Simulation summary

HSE06 + spin-orbit coupling run on Al0.75Ga0.25As0.5P0.5/Al0.625Ga0.375As0.4375P0.5625 heterojunction, pseudomorphic on AlAs(001) finished: CBM of Al0.625Ga0.375As0.4375P0.5625 relative to Al0.75Ga0.25As0.5P0.5 = 0.027 eV, VBM of Al0.75Ga0.25As0.5P0.5 relative to Al0.625Ga0.375As0.4375P0.5625 = -0.056 eV, calculated band gap of Al0.75Ga0.25As0.5P0.5 = 1.872 eV, calculated band gap of Al0.625Ga0.375As0.4375P0.5625 = 1.842 eV
a dielectric-dependent hybrid + spin-orbit coupling run on β-AlIn0.5Ga0.5O3/β-Ga2O3 heterojunction, pseudomorphic on β-Ga2O3(010) finished: CBM of β-Ga2O3 relative to β-AlIn0.5Ga0.5O3 = -0.061 eV, calculated band gap of β-AlIn0.5Ga0.5O3 = 5.138 eV, calculated band gap of β-Ga2O3 = 5.041 eV
HSE06 + spin-orbit coupling run on GaAsSb (18.75% Sb)/In0.375Ga0.625As0.3125P0.6875 heterojunction, pseudomorphic on GaAs(001) finished: CBM of In0.375Ga0.625As0.3125P0.6875 relative to GaAs0.8125Sb0.1875 = 0.058 eV, VBM of GaAs0.8125Sb0.1875 relative to In0.375Ga0.625As0.3125P0.6875 = 0.564 eV, calculated band gap of GaAs0.8125Sb0.1875 = 0.989 eV, calculated band gap of In0.375Ga0.625As0.3125P0.6875 = 1.611 eV
HSE06 + spin-orbit coupling run on InGaAs (50% In)/AlAsSb (56.25% Sb) heterojunction, pseudomorphic on InP(001) finished: CBM of AlAs0.4375Sb0.5625 relative to In0.5Ga0.5As = 0.858 eV, VBM of In0.5Ga0.5As relative to AlAs0.4375Sb0.5625 = -0.031 eV, calculated band gap of In0.5Ga0.5As = 0.652 eV, calculated band gap of AlAs0.4375Sb0.5625 = 1.480 eV
HSE06 + spin-orbit coupling run on In0.25Al0.125Ga0.625As/Al0.1875Ga0.8125As0.75Sb0.25 heterojunction, pseudomorphic on GaAs(001) finished: CBM of Al0.1875Ga0.8125As0.75Sb0.25 relative to In0.25Al0.125Ga0.625As = 0.296 eV, VBM of In0.25Al0.125Ga0.625As relative to Al0.1875Ga0.8125As0.75Sb0.25 = -0.261 eV, calculated band gap of In0.25Al0.125Ga0.625As = 1.16 eV, calculated band gap of Al0.1875Ga0.8125As0.75Sb0.25 = 1.19 eV
a dielectric-dependent hybrid + spin-orbit coupling run on KNb0.25Sb0.75O3/YGa0.25Lu0.75O3 on LaScO3(001) (remark: this method failed a lab check: barrier for electrons) finished: CBM of YGa0.25Lu0.75O3 relative to KNb0.25Sb0.75O3 = 3.943 eV
a dielectric-dependent hybrid + spin-orbit coupling run on La0.5Bi0.5ScO3/BaZr0.5Ti0.5O3 on PrScO3(001) (remark: this method failed a lab check: barrier for electrons) finished: CBM of BaZr0.5Ti0.5O3 relative to La0.5Bi0.5ScO3 = -0.660 eV
HSE06 + spin-orbit coupling run on InAsP (6.25% P)/InP heterojunction, pseudomorphic on GaP0.25Sb0.75(110) finished: CBM of InP relative to InAs0.9375P0.0625 = 0.322 eV, VBM of InAs0.9375P0.0625 relative to InP = 0.513 eV, calculated band gap of InAs0.9375P0.0625 = 0.418 eV, calculated band gap of InP = 1.25 eV
HSE06 + spin-orbit coupling run on AlGaAs (75% Al)/AlAsP (6.25% P) heterojunction, pseudomorphic on GaAs(001) finished: CBM of AlAs0.9375P0.0625 relative to Al0.75Ga0.25As = -0.157 eV, VBM of Al0.75Ga0.25As relative to AlAs0.9375P0.0625 = 0.183 eV, calculated band gap of Al0.75Ga0.25As = 1.961 eV, calculated band gap of AlAs0.9375P0.0625 = 1.987 eV
HSE06 + spin-orbit coupling run on GaAs/Al0.75Ga0.25As0.6875Sb0.3125 heterojunction, pseudomorphic on GaAs(001) finished: CBM of Al0.75Ga0.25As0.6875Sb0.3125 relative to GaAs = 0.170 eV, VBM of GaAs relative to Al0.75Ga0.25As0.6875Sb0.3125 = -0.135 eV, calculated band gap of GaAs = 1.30 eV, calculated band gap of Al0.75Ga0.25As0.6875Sb0.3125 = 1.34 eV
HSE06 + spin-orbit coupling run on AlGaAs (25% Al)/InAlAs (18.75% In) heterojunction, pseudomorphic on GaAs(001) finished: CBM of In0.1875Al0.8125As relative to Al0.25Ga0.75As = -0.042 eV, VBM of Al0.25Ga0.75As relative to In0.1875Al0.8125As = 0.266 eV, calculated band gap of Al0.25Ga0.75As = 1.623 eV, calculated band gap of In0.1875Al0.8125As = 1.848 eV
HSE06 + spin-orbit coupling run on AlPSb (12.5% Sb)/HgMgS (12.5% Hg) heterojunction, pseudomorphic on Ge(110) (remark: this method failed a lab check: barrier for electrons) finished: CBM of Hg0.125Mg0.875S relative to AlP0.875Sb0.125 = -0.0607 eV
HSE06 + spin-orbit coupling run on Hg0.4375Zn0.5625S0.8125Se0.1875/ZnSSe (75% Se) heterojunction, pseudomorphic on GaAs(001) finished: CBM of ZnS0.25Se0.75 relative to Hg0.4375Zn0.5625S0.8125Se0.1875 = 0.973 eV, VBM of Hg0.4375Zn0.5625S0.8125Se0.1875 relative to ZnS0.25Se0.75 = -0.141 eV, calculated band gap of Hg0.4375Zn0.5625S0.8125Se0.1875 = 1.590 eV, calculated band gap of ZnS0.25Se0.75 = 2.423 eV
HSE06 + spin-orbit coupling run on Ge/Si heterojunction, pseudomorphic on Si0.25Ge0.75(110) finished: CBM of Si relative to Ge = -0.428 eV, VBM of Ge relative to Si = 0.691 eV, calculated band gap of Ge = 0.646 eV, calculated band gap of Si = 0.909 eV [experiment: the interface of Si with Ge: conduction band offset = 0.15 eV (in size, n-N isotype heterojunction, C-V intercept), valence band offset = 0.4 eV (in size, (111) face, Si deposited on cleaved Ge(111), photoemission)]
HSE06 + spin-orbit coupling run on In0.25Ga0.75As0.25Sb0.75/AlGaSb (6.25% Al) heterojunction, pseudomorphic on GaSb(001) finished: CBM of Al0.0625Ga0.9375Sb relative to In0.25Ga0.75As0.25Sb0.75 = 0.350 eV, VBM of In0.25Ga0.75As0.25Sb0.75 relative to Al0.0625Ga0.9375Sb = -0.0328 eV, calculated band gap of In0.25Ga0.75As0.25Sb0.75 = 0.323 eV, calculated band gap of Al0.0625Ga0.9375Sb = 0.640 eV
HSE06 + spin-orbit coupling run on CdS/CdSe heterojunction, pseudomorphic on CdS0.5Se0.5(001) finished: CBM of CdSe relative to CdS = -0.137 eV, VBM of CdS relative to CdSe = -0.510 eV, calculated band gap of CdS = 2.00 eV, calculated band gap of CdSe = 1.35 eV